Computed values

r2SCAN with HSE06 band edges run on tetragonal Bi1 O8 P2 Y1 (I-4m2), Bi on the Y site (Bi_{Y}) (remark: further charges may be stable) finished: spectral width of the emission at T = 300 K (h⁺ capture, initial q = -4) = 0.58 eV
r2SCAN with HSE06 band edges run on monoclinic Mo2 O7 Zn1 (P21), H interstitial (H_{i}) finished: spectral width of the emission at T = 300 K (h⁺ capture, initial q = 0) = 0.65 eV
r2SCAN with HSE06 band edges run on 8H-silicon carbide, vacancy on the C sublattice (V_{C}), Wyck. 2b, frac. coords. 1/3 2/3 0.22 finished: spectral width of the emission at T = 300 K (h⁺ capture, initial q = +1) = 0.49 eV
r2SCAN with HSE06 band edges run on gallium nitride, Si substitutional on N (Si_{N}) finished: spectral width of the emission at T = 300 K (h⁺ capture, initial q = -1) = 0.43 eV
r2SCAN with HSE06 band edges run on orthorhombic magnesium silicon phosphide (Pna21), Si on the Mg site (Si_{Mg}) (remark: further charges may be stable) finished: spectral width of the emission at T = 300 K (h⁺ capture, initial q = +1) = 0.31 eV
r2SCAN+rVV10 with HSE06 band edges run on tetragonal Be1 Te4 Zn3 (I-42m), Te on the Zn site (Te_{Zn}), on the 2a site, fractional coordinates 0, 0, 0 finished: spectral width of the emission at T = 300 K (h⁺ capture, initial q = -1) = 0.45 eV
r2SCAN with HSE06 band edges run on tetragonal K2 O12 P4 Sr1 (I-4), N substitutional on O (N_{O}), 8g site at (0.05, 0.8, 0.57) finished: emission linewidth at 300 K for electron capture by the 0 charge state = 0.88 eV
r2SCAN+rVV10 with HSE06 band edges run on monoclinic C2H5NaO6P2Zn (P21/c), N substitutional on O (N_{O}), on the 4e position, fractional coordinates 0.38, 0.54, 0.08 finished: emission linewidth at 300 K for electron capture by the 0 charge state = 0.86 eV
r2SCAN with HSE06 band edges run on monoclinic In1 O6 Sr2 Ta1 (P21/c), La substitutional on Sr (La_{Sr}) finished: spectral width of the emission at T = 300 K (h⁺ capture, initial q = 0) = 0.68 eV
r2SCAN with HSE06 band edges run on Sr4Nb2O9 (P63/m), interstitial Sr (remark: further charges may be stable) finished: spectral width of the emission at T = 300 K (h⁺ capture, initial q = +1) = 0.67 eV
r2SCAN with HSE06 band edges run on monoclinic In2 O7 Ti2 (C2/m), Nb substitutional on Ti (Nb_{Ti}) (remark: further charges may be stable) finished: spectral width of the emission at T = 300 K (h⁺ capture, initial q = 0) = 0.61 eV
r2SCAN+rVV10 with HSE06 band edges run on rhombohedral bismuth triiodide (R-3), vacancy on the I sublattice (V_{I}) (remark: further charges may be stable) finished: spectral width of the emission at T = 300 K (h⁺ capture, initial q = -1) = 0.41 eV
r2SCAN with HSE06 band edges run on gamma-manganese tetraphosphide, vacancy on the P sublattice (V_{P}), on the 4a site, fractional coordinates 0.29, 0.06, 0.52 (remark: further charges may be stable) finished: spectral width of the emission at T = 300 K (h⁺ capture, initial q = -1) = 0.19 eV
r2SCAN with HSE06 band edges run on rhombohedral lithium niobite (R3m), vacancy on the O sublattice (V_{O}), on the 3a site, fractional coordinates 0, 0, 0.59 finished: spectral width of the emission at T = 300 K (h⁺ capture, initial q = -1) = 0.32 eV
r2SCAN with HSE06 band edges run on α-silicon nitride (P31c), P interstitial (P_{i}) (remark: further charges may be stable) finished: spectral width of the emission at T = 300 K (h⁺ capture, initial q = -1) = 0.70 eV
r2SCAN+rVV10 with HSE06 band edges run on orthorhombic potassium tritelluride (Pnma), As substitutional on Te (As_{Te}), 4c position, (x, y, z) = (0.38, 0.25, 0.19) (remark: further charges may be stable) finished: spectral width of the emission at T = 300 K (h⁺ capture, initial q = -1) = 0.27 eV